Simulation summary

Sn2Pt9Mn in P4/mmm was studied in DFT (r2SCAN), where its 3d-projected local density of states at the Fermi level per eV per manganese atom equals 0.21, its 5d-projected local density of states at the Fermi level per eV per platinum atom equals 0.68, its 5s-projected local density of states at the Fermi level per eV per tin atom equals 0.081 and its 5p-projected local density of states at the Fermi level per eV per tin atom equals 0.11.

Na3HF2 in Immm (+1.6% [001] uniaxial strain, lateral dimensions fixed) was studied in evGW0@r²SCAN, where its computed energy gap equals 8.61 eV.

Within DFT (r2SCAN), Ga2MgSiN4 in I-42m is found to have a BTE-calculated LTC along the a axis at room temperature using r2SCAN of 88.93 W/(m K), a κ_lat,b (300 K, BTE, r2SCAN) of 88.93 W/(m K), a lattice contribution to the c-axis thermal conductivity at room temperature from Boltzmann transport theory at the r2SCAN level of 80.91 W/(m K), a r2SCAN BTE mean free path Λ50 at 50% thermal conductivity accumulation at room temperature of 296.4 nm, an isotope-pure κph at room temperature, averaged over directions (BTE, r2SCAN) of 92.17 W/(m K) and a proportion of heat-carrying phonon scattering due to four-phonon interactions in an r2SCAN BTE calculation at room temperature of 2.0 %.

Na2PbSe2 in P-3m1 was studied in DFT (LDA) (remark: doubtful: it includes the strain energy of another functional's geometry), where its formation energy equals -0.81 eV atom⁻¹.